DFT results

formula & space group & theory & result \\
\hline
AlMgNi2 & P4/mmm, #123 & r²SCAN & energy above the ground-state hull 15 meV per atom; crystal binding energy relative to isolated atoms 4.07 eV atom⁻¹; N(EF) 0.54 per eV per atom; unenhanced Sommerfeld coefficient γ 5.12 mJ/(mol K²); crystallographic density Dx 5.50 g/cm³ \\
AuCa3Ni8 & R3m, #160 & r²SCAN & energy above the ground-state hull 102 meV per atom; crystal binding energy relative to isolated atoms 4.03 eV atom⁻¹; N(EF) 0.71 per eV per atom; unenhanced Sommerfeld coefficient γ 19.9 mJ/(mol K²); crystallographic density Dx 7.56 g/cm³; formation energy per atom including spin-orbit coupling -0.121 eV atom⁻¹ \\
FeTe2V & Pmna, #53 & r2SCAN+rVV10 & energy above the ground-state hull 67 meV per atom; crystal binding energy relative to isolated atoms 4.06 eV atom⁻¹; N(EF) 0.12 per eV per atom; unenhanced Sommerfeld coefficient γ 1.16 mJ/(mol K²); crystallographic density Dx 6.34 g/cm³; formation energy per atom including spin-orbit coupling -0.336 eV atom⁻¹ \\
AgCl6Mo & R-3, #148 & r2SCAN+U+rVV10 & energy above the ground-state hull 21 meV per atom; N(EF) 0.36 per eV per atom; unenhanced Sommerfeld coefficient γ 6.72 mJ/(mol K²); crystallographic density Dx 3.79 g/cm³ \\
GaPdY & P-62m, #189 & r²SCAN & energy above the ground-state hull 29 meV per atom; crystal binding energy relative to isolated atoms 4.60 eV atom⁻¹; N(EF) 0.71 per eV per atom; unenhanced Sommerfeld coefficient γ 5.01 mJ/(mol K²); crystallographic density Dx 7.49 g/cm³ \\
AsTe & P-1, #2 & r2SCAN+rVV10 & energy above the ground-state hull 85 meV per atom; crystal binding energy relative to isolated atoms 2.70 eV atom⁻¹; N(EF) 0.012 per eV per atom; unenhanced Sommerfeld coefficient γ 0.06 mJ/(mol K²); crystallographic density Dx 5.39 g/cm³; formation energy per atom including spin-orbit coupling 0.080 eV atom⁻¹ \\
Cu2Zn9Zr & I41/amd, #141 & r²SCAN & energy above the ground-state hull 12 meV per atom; crystal binding energy relative to isolated atoms 2.41 eV atom⁻¹; N(EF) 0.17 per eV per atom; unenhanced Sommerfeld coefficient γ 4.7 mJ/(mol K²); crystallographic density Dx 7.89 g/cm³ \\
As3Ca2Rh4Sb & P-4m2, #115 & r²SCAN & energy above the ground-state hull 84 meV per atom; crystal binding energy relative to isolated atoms 4.49 eV atom⁻¹; N(EF) 0.49 per eV per atom; unenhanced Sommerfeld coefficient γ 11.6 mJ/(mol K²); crystallographic density Dx 7.47 g/cm³; formation energy per atom including spin-orbit coupling -0.779 eV atom⁻¹ \\
Ca2Ir4Si3Zn & P-4m2, #115 & r²SCAN & energy above the ground-state hull 24 meV per atom; crystal binding energy relative to isolated atoms 5.69 eV atom⁻¹; N(EF) 0.31 per eV per atom; unenhanced Sommerfeld coefficient γ 7.2 mJ/(mol K²); crystallographic density Dx 9.83 g/cm³; formation energy per atom including spin-orbit coupling -0.861 eV atom⁻¹ \\
Ag4HfTi & P4/mmm, #123 & r²SCAN & energy above the ground-state hull 90 meV per atom; crystal binding energy relative to isolated atoms 3.72 eV atom⁻¹; N(EF) 0.34 per eV per atom; unenhanced Sommerfeld coefficient γ 4.86 mJ/(mol K²); crystallographic density Dx 10.27 g/cm³; formation energy per atom including spin-orbit coupling 0.032 eV atom⁻¹ \\
Au4HfPd2 & C2/m, #12 & r²SCAN & energy above the ground-state hull 7 meV per atom; crystal binding energy relative to isolated atoms 4.48 eV atom⁻¹; N(EF) 0.38 per eV per atom; unenhanced Sommerfeld coefficient γ 6.30 mJ/(mol K²); crystallographic density Dx 16.47 g/cm³; formation energy per atom including spin-orbit coupling -0.458 eV atom⁻¹ \\
LaP6Pt4 & C2/c, #15 & r²SCAN & energy above the ground-state hull 44 meV per atom; crystal binding energy relative to isolated atoms 5.22 eV atom⁻¹; N(EF) 0.32 per eV per atom; unenhanced Sommerfeld coefficient γ 8.4 mJ/(mol K²); crystallographic density Dx 9.55 g/cm³; formation energy per atom including spin-orbit coupling -0.937 eV atom⁻¹ \\
Al3Ca3Ge2Zn & P-62m, #189 & r²SCAN & energy above the ground-state hull 9 meV per atom; crystal binding energy relative to isolated atoms 3.43 eV atom⁻¹; N(EF) 0.30 per eV per atom; unenhanced Sommerfeld coefficient γ 6.48 mJ/(mol K²); crystallographic density Dx 3.65 g/cm³ \\
VCo5Al4 & P4/mmm & r²SCAN & energy above the ground-state hull 39 meV per atom; crystal binding energy relative to isolated atoms 4.73 eV atom⁻¹; N(EF) 0.46 per eV per atom; unenhanced Sommerfeld coefficient γ 10.9 mJ/(mol K²); crystallographic density Dx 6.51 g/cm³ \\
La7In3 & Immm & r²SCAN & energy above the ground-state hull 9 meV per atom; crystal binding energy relative to isolated atoms 3.92 eV atom⁻¹; N(EF) 0.99 per eV per atom; unenhanced Sommerfeld coefficient γ 23.3 mJ/(mol K²); crystallographic density Dx 6.70 g/cm³ \\
TaMo10 & C2/m & r²SCAN & energy above the ground-state hull 4 meV per atom; crystal binding energy relative to isolated atoms 5.89 eV atom⁻¹; N(EF) 0.47 per eV per atom; unenhanced Sommerfeld coefficient γ 12.3 mJ/(mol K²); crystallographic density Dx 10.88 g/cm³; formation energy per atom including spin-orbit coupling -0.051 eV atom⁻¹ \\
GaV & P21/m, #11 & r²SCAN & energy above the ground-state hull 0.0 meV per atom; crystal binding energy relative to isolated atoms 4.06 eV atom⁻¹; N(EF) 0.14 per eV per atom; unenhanced Sommerfeld coefficient γ 0.66 mJ/(mol K²); crystallographic density Dx 6.96 g/cm³ \\
Fr2ScTe3 & Cmcm, #63 & r2SCAN+rVV10 & energy above the ground-state hull 35 meV per atom; N(EF) 0.09 per eV per atom; unenhanced Sommerfeld coefficient γ 1.32 mJ/(mol K²); crystallographic density Dx 5.45 g/cm³; formation energy per atom including spin-orbit coupling -1.269 eV atom⁻¹ \\
AuPd3Sb4Sr2 & P-4m2, #115 & r²SCAN & energy above the ground-state hull 31 meV per atom; crystal binding energy relative to isolated atoms 3.72 eV atom⁻¹; N(EF) 0.36 per eV per atom; unenhanced Sommerfeld coefficient γ 8.5 mJ/(mol K²); crystallographic density Dx 8.17 g/cm³; formation energy per atom including spin-orbit coupling -0.772 eV atom⁻¹ \\
CuLaPt & P-6m2, #187 & r²SCAN & energy above the ground-state hull 49 meV per atom; crystal binding energy relative to isolated atoms 5.30 eV atom⁻¹; N(EF) 0.57 per eV per atom; unenhanced Sommerfeld coefficient γ 4.02 mJ/(mol K²); crystallographic density Dx 10.18 g/cm³; formation energy per atom including spin-orbit coupling -0.776 eV atom⁻¹ \\
Ga2MgZn10 & Fmmm, #69 & r²SCAN & energy above the ground-state hull 90 meV per atom; crystal binding energy relative to isolated atoms 1.65 eV atom⁻¹; N(EF) 0.25 per eV per atom; unenhanced Sommerfeld coefficient γ 7.7 mJ/(mol K²); crystallographic density Dx 6.70 g/cm³ \\
Ag4AuZn4 & I4/mmm, #139 & r²SCAN & energy above the ground-state hull 49 meV per atom; crystal binding energy relative to isolated atoms 2.36 eV atom⁻¹; N(EF) 0.26 per eV per atom; unenhanced Sommerfeld coefficient γ 5.40 mJ/(mol K²); crystallographic density Dx 10.33 g/cm³; formation energy per atom including spin-orbit coupling -0.047 eV atom⁻¹ \\
Hf6CoSi2 & P-62m & r²SCAN & energy above the ground-state hull 87 meV per atom; crystal binding energy relative to isolated atoms 6.33 eV atom⁻¹; N(EF) 0.84 per eV per atom; unenhanced Sommerfeld coefficient γ 17.82 mJ/(mol K²); crystallographic density Dx 11.88 g/cm³; formation energy per atom including spin-orbit coupling -0.537 eV atom⁻¹ \\
CaPdSn & Pnma, #62 & r²SCAN & energy above the ground-state hull 0.0 meV per atom; crystal binding energy relative to isolated atoms 3.99 eV atom⁻¹; N(EF) 0.37 per eV per atom; unenhanced Sommerfeld coefficient γ 2.64 mJ/(mol K²); crystallographic density Dx 6.48 g/cm³; formation energy per atom including spin-orbit coupling -0.841 eV atom⁻¹ \\
NbRu4Al3 & Pmmm & r²SCAN & energy above the ground-state hull 41 meV per atom; crystal binding energy relative to isolated atoms 6.00 eV atom⁻¹; N(EF) 0.50 per eV per atom; unenhanced Sommerfeld coefficient γ 9.36 mJ/(mol K²); crystallographic density Dx 8.61 g/cm³ \\
SnSi23 & Pm-3n & r²SCAN & energy above the ground-state hull 150 meV per atom; crystal binding energy relative to isolated atoms 4.46 eV atom⁻¹; N(EF) 0.19 per eV per atom; unenhanced Sommerfeld coefficient γ 10.8 mJ/(mol K²); crystallographic density Dx 2.39 g/cm³; formation energy per atom including spin-orbit coupling 0.151 eV atom⁻¹ \\
Zr2CoRh & P21/m & r²SCAN & energy above the ground-state hull 69 meV per atom; crystal binding energy relative to isolated atoms 5.91 eV atom⁻¹; N(EF) 0.50 per eV per atom; unenhanced Sommerfeld coefficient γ 4.76 mJ/(mol K²); crystallographic density Dx 8.32 g/cm³ \\
Fe2PSn & Pmmn, #59 & r²SCAN & energy above the ground-state hull 79 meV per atom; crystal binding energy relative to isolated atoms 4.16 eV atom⁻¹; N(EF) 0.48 per eV per atom; unenhanced Sommerfeld coefficient γ 4.52 mJ/(mol K²); crystallographic density Dx 7.27 g/cm³; formation energy per atom including spin-orbit coupling -0.165 eV atom⁻¹ \\
Ce4S3Cl & Cmmm & r²SCAN & energy above the ground-state hull 17 meV per atom; crystal binding energy relative to isolated atoms 5.46 eV atom⁻¹; N(EF) 0.80 per eV per atom; unenhanced Sommerfeld coefficient γ 15.20 mJ/(mol K²); crystallographic density Dx 5.88 g/cm³ \\
Mn4N3Zn & P63/mmc, #194 & r²SCAN & energy above the ground-state hull 32 meV per atom; crystal binding energy relative to isolated atoms 4.07 eV atom⁻¹; N(EF) 0.30 per eV per atom; unenhanced Sommerfeld coefficient γ 5.76 mJ/(mol K²); crystallographic density Dx 6.40 g/cm³ \\
Ba12IrPd6 & R-3, #148 & r²SCAN & energy above the ground-state hull 45 meV per atom; crystal binding energy relative to isolated atoms 3.36 eV atom⁻¹; N(EF) 0.71 per eV per atom; unenhanced Sommerfeld coefficient γ 31.7 mJ/(mol K²); crystallographic density Dx 5.40 g/cm³; formation energy per atom including spin-orbit coupling -0.398 eV atom⁻¹ \\
Ga3GePd4Sr2 & P-4m2, #115 & r²SCAN & energy above the ground-state hull 44 meV per atom; crystal binding energy relative to isolated atoms 3.97 eV atom⁻¹; N(EF) 0.45 per eV per atom; unenhanced Sommerfeld coefficient γ 10.7 mJ/(mol K²); crystallographic density Dx 7.37 g/cm³ \\